Calculated properties

Crystal  Symmetry  Theory  Total magnetic moment [μB/formula unit]
BaGe2Se2S3  C2, monoclinic  r2SCANh  0.00